[r2SCAN with HSE06 band edges] Mg6Se5S in C2/m, F on S's site, in the growth that favours it most: formation energy with Fermi level at valence band top (charge +1) = -1.04 eV, formation energy with Fermi level at valence band top (charge 0) = 1.73 eV, formation energy with Fermi level at valence band top (charge -1) = 5.05 eV
[r2SCAN with HSE06 band edges] K4Nb8SiO18(PO4)4 in P-4m2, F on O's site, site 2g at 0 0.5 0.75, in the growth that favours it most (remark: further charges may be stable; By its imaginary polar vibration the perfect crystal would distort at 0 K, and these numbers are for the undistorted form): formation energy with Fermi level at valence band top (charge +1) = -3.23 eV
[r2SCAN+rVV10 with HSE06 band edges] MgSnAsP in I2_12_12_1, Al substitutional on Mg, under the most favorable growth conditions for the defect: formation energy with Fermi level at valence band top (charge +1) = -0.53 eV, formation energy with Fermi level at valence band top (charge 0) = 1.17 eV, formation energy with Fermi level at valence band top (charge -1) = 3.25 eV
[r2SCAN with HSE06 band edges] monoclinic HfO2 in P21/c, S on O's site, site 4e at 0.43 0.17 0.66, in the growth that favours it most (remark: further charges may be stable): formation energy with Fermi level at valence band top (charge +4) = -4.40 eV, formation energy with Fermi level at valence band top (charge +3) = -2.60 eV, formation energy with Fermi level at valence band top (charge +2) = -1.65 eV, formation energy with Fermi level at valence band top (charge +1) = 0.62 eV, formation energy with Fermi level at valence band top (charge 0) = 2.17 eV, formation energy with Fermi level at valence band top (charge -1) = 7.83 eV
[r2SCAN with HSE06 band edges] wurtzite GaAs in P63mc, Se on As's site, in the growth that favours it most: formation energy with Fermi level at valence band top (charge +1) = -0.16 eV, formation energy with Fermi level at valence band top (charge 0) = 1.18 eV, formation energy with Fermi level at valence band top (charge -1) = 2.99 eV
[r2SCAN+rVV10 with HSE06 band edges] YMgAlSe4 (yttrium magnesium aluminum selenide) in Imma, H interstitial, under the most favorable growth conditions for the defect: formation energy with Fermi level at valence band top (charge +1) = 0.22 eV, formation energy with Fermi level at valence band top (charge -1) = 2.74 eV
[r2SCAN with HSE06 band edges] chalcopyrite CuBS2, S self-interstitial, under the most favorable growth conditions for the defect: formation energy with Fermi level at valence band top (charge +1) = 4.05 eV, formation energy with Fermi level at valence band top (charge 0) = 3.98 eV, formation energy with Fermi level at valence band top (charge -1) = 6.80 eV, formation energy with Fermi level at valence band top (charge -2) = 9.56 eV
[r2SCAN with HSE06 band edges] alpha-Al2O3, Fe interstitial, under the most favorable growth conditions for the defect (remark: further charges may be stable): formation energy with Fermi level at valence band top (charge -2) = 24.30 eV, formation energy with Fermi level at valence band top (charge -3) = 33.10 eV, formation energy with Fermi level at valence band top (charge -4) = 41.35 eV
[r2SCAN with HSE06 band edges] α-quartz-type BAsO4, antisite B on the As sublattice, under the most favorable growth conditions for the defect (remark: further charges may be stable): formation energy with Fermi level at valence band top (charge -1) = 5.84 eV, formation energy with Fermi level at valence band top (charge -2) = 9.67 eV
[r2SCAN with HSE06 band edges] half-Heusler YPtSb, Pt vacancy, under the most favorable growth conditions for the defect: formation energy with Fermi level at valence band top (charge 0) = 0.46 eV
[r2SCAN with HSE06 band edges] tetragonal MgF2, Mg self-interstitial, under the most favorable growth conditions for the defect (remark: further charges may be stable): formation energy with Fermi level at valence band top (charge +2) = -10.76 eV, formation energy with Fermi level at valence band top (charge +1) = -2.37 eV, formation energy with Fermi level at valence band top (charge 0) = 5.61 eV
[r2SCAN with HSE06 band edges] Cd2SnGeP4 in I-4, O substitutional on P, under the most favorable growth conditions for the defect (remark: further charges may be stable): formation energy with Fermi level at valence band top (charge +1) = 1.06 eV, formation energy with Fermi level at valence band top (charge -1) = 2.78 eV
[r2SCAN+rVV10 with HSE06 band edges] 2H-WS2, As interstitial, under the most favorable growth conditions for the defect: formation energy with Fermi level at valence band top (charge +3) = 4.20 eV, formation energy with Fermi level at valence band top (charge +2) = 4.03 eV, formation energy with Fermi level at valence band top (charge +1) = 4.35 eV, formation energy with Fermi level at valence band top (charge 0) = 5.28 eV, formation energy with Fermi level at valence band top (charge -1) = 5.53 eV, formation energy with Fermi level at valence band top (charge -2) = 7.89 eV
[r2SCAN with HSE06 band edges] Ga3O3(PO4) in R3m, Ga self-interstitial, under the most favorable growth conditions for the defect (remark: further charges may be stable): formation energy with Fermi level at valence band top (charge +3) = -6.56 eV, formation energy with Fermi level at valence band top (charge +2) = -2.30 eV, formation energy with Fermi level at valence band top (charge +1) = 0.94 eV
[r2SCAN with HSE06 band edges] YSc3O6 in Ia-3, Zr on Sc's site, in the growth that favours it most (remark: further charges may be stable): formation energy with Fermi level at valence band top (charge +1) = -4.23 eV, formation energy with Fermi level at valence band top (charge -1) = 5.73 eV
[r2SCAN+rVV10 with HSE06 band edges] La3CuGeSe7 in P6_3, antisite Cu on the La sublattice, under the most favorable growth conditions for the defect: formation energy with Fermi level at valence band top (charge +1) = 2.22 eV, formation energy with Fermi level at valence band top (charge -1) = 2.53 eV, formation energy with Fermi level at valence band top (charge -2) = 3.35 eV
[r2SCAN+rVV10 with HSE06 band edges] Ag3VSe3S in R3m, Fe substitutional on vanadium, under the most favorable growth conditions for the defect: formation energy with Fermi level at valence band top (charge 0) = 1.20 eV, formation energy with Fermi level at valence band top (charge -1) = 1.68 eV, formation energy with Fermi level at valence band top (charge -2) = 2.79 eV
[r2SCAN+rVV10 with HSE06 band edges] MgCd4Te5 (magnesium cadmium telluride) in R3m, Te vacancy, 3a site (0, 0, 0.55), most favorable growth conditions for the defect (remark: further charges may be stable): formation energy with Fermi level at valence band top (charge +2) = 0.15 eV, formation energy with Fermi level at valence band top (charge 0) = 1.67 eV, formation energy with Fermi level at valence band top (charge -1) = 3.33 eV, formation energy with Fermi level at valence band top (charge -2) = 4.81 eV
[r2SCAN with HSE06 band edges] YBi(PO4)2 in I-4m2, H interstitial, under the most favorable growth conditions for the defect: formation energy with Fermi level at valence band top (charge +1) = -1.46 eV, formation energy with Fermi level at valence band top (charge -1) = 6.30 eV
[r2SCAN with HSE06 band edges] SrZr4(PO4)6 in R-3, N on O's site, site 18f at 0.0 0.18 0.09, in the growth that favours it most: formation energy with Fermi level at valence band top (charge 0) = 2.44 eV, formation energy with Fermi level at valence band top (charge -1) = 5.14 eV
[r2SCAN with HSE06 band edges] Cu2TiTe3 (copper titanium telluride) in C2/m, N substitutional on Te, 4i site at (0.09, 0, 0.83), under the growth conditions most favorable for the defect: formation energy with Fermi level at valence band top (charge 0) = 2.04 eV, formation energy with Fermi level at valence band top (charge -1) = 2.06 eV
[r2SCAN with HSE06 band edges] Ag2HfF6 (silver hafnium fluoride) in P-62m, Ag self-interstitial, under the most favorable growth conditions for the defect: formation energy with Fermi level at valence band top (charge +2) = 0.12 eV, formation energy with Fermi level at valence band top (charge +1) = -0.20 eV, formation energy with Fermi level at valence band top (charge 0) = 3.47 eV, formation energy with Fermi level at valence band top (charge -1) = 6.76 eV
[r2SCAN+rVV10 with HSE06 band edges] SnO (tin oxide) in Pmn2_1, S substitutional on O, under the most favorable growth conditions for the defect: formation energy with Fermi level at valence band top (charge +2) = 1.32 eV, formation energy with Fermi level at valence band top (charge +1) = 0.79 eV, formation energy with Fermi level at valence band top (charge 0) = 0.51 eV
[r2SCAN with HSE06 band edges] Bi2MgO4 (bismuth magnesium oxide) in C2/m, Bi vacancy, under the most favorable growth conditions for the defect: formation energy with Fermi level at valence band top (charge +3) = 2.27 eV, formation energy with Fermi level at valence band top (charge +2) = 2.35 eV, formation energy with Fermi level at valence band top (charge +1) = 2.97 eV, formation energy with Fermi level at valence band top (charge 0) = 3.81 eV, formation energy with Fermi level at valence band top (charge -1) = 4.74 eV, formation energy with Fermi level at valence band top (charge -2) = 5.82 eV
[r2SCAN with HSE06 band edges] BaSr2GaO4F in I4/mcm, La substitutional on Sr, under the most favorable growth conditions for the defect: formation energy with Fermi level at valence band top (charge +1) = -3.05 eV, formation energy with Fermi level at valence band top (charge -1) = 7.31 eV
[r2SCAN with HSE06 band edges] Zn8TeSe7 in F-43m, antisite Te on the Zn sublattice, 16e (0.62, 0.62, 0.62), under optimal growth conditions for forming this defect (remark: further charges may be stable): formation energy with Fermi level at valence band top (charge +2) = 1.42 eV, formation energy with Fermi level at valence band top (charge +1) = 1.63 eV, formation energy with Fermi level at valence band top (charge 0) = 2.29 eV, formation energy with Fermi level at valence band top (charge -1) = 4.08 eV, formation energy with Fermi level at valence band top (charge -2) = 6.18 eV
[r2SCAN with HSE06 band edges] BaGeTeO6 in P312, Sm substitutional on Ba, under the most favorable growth conditions for the defect: formation energy with Fermi level at valence band top (charge +1) = -1.96 eV, formation energy with Fermi level at valence band top (charge -1) = 6.87 eV
[r2SCAN with HSE06 band edges] Mo2O4(P2O7) in Pnma, S substitutional on O, 4c site (0.05, 0.25, 0.08), most favorable growth conditions for this defect: formation energy with Fermi level at valence band top (charge +4) = -4.54 eV, formation energy with Fermi level at valence band top (charge +3) = -2.77 eV, formation energy with Fermi level at valence band top (charge +1) = 1.17 eV, formation energy with Fermi level at valence band top (charge 0) = 2.86 eV
[r2SCAN+rVV10 with HSE06 band edges] AgIn3P2Te2 in P-4m2, F substitutional on Te, under the most favorable growth conditions for the defect (remark: further charges may be stable): formation energy with Fermi level at valence band top (charge +1) = 0.65 eV, formation energy with Fermi level at valence band top (charge -1) = 1.98 eV
[r2SCAN with HSE06 band edges] Ca2Pt3O8 (calcium platinum oxide) in R-3m, O vacancy, 6c position, (x, y, z) = (0, 0, 0.1), μ_i fixed by equilibrium with the crystal's decomposition products (remark: further charges may be stable): formation energy with Fermi level at valence band top (charge 0) = 1.55 eV, formation energy with Fermi level at valence band top (charge -1) = 3.19 eV, formation energy with Fermi level at valence band top (charge -2) = 5.23 eV
[r2SCAN with HSE06 band edges] YZnPO in R-3m, Y vacancy, under the most favorable growth conditions for the defect: formation energy with Fermi level at valence band top (charge +1) = 4.67 eV, formation energy with Fermi level at valence band top (charge 0) = 3.94 eV, formation energy with Fermi level at valence band top (charge -1) = 3.97 eV, formation energy with Fermi level at valence band top (charge -2) = 4.06 eV, formation energy with Fermi level at valence band top (charge -3) = 4.27 eV
[r2SCAN+rVV10 with HSE06 band edges] wurtzite-stannite Ag2HgSnSe4, F substitutional on Se, Wyckoff position 4b at (0.26, 0.16, 0.37), most favourable chemical potential limit for the defect: formation energy with Fermi level at valence band top (charge +1) = 0.70 eV, formation energy with Fermi level at valence band top (charge 0) = 1.13 eV, formation energy with Fermi level at valence band top (charge -1) = 2.21 eV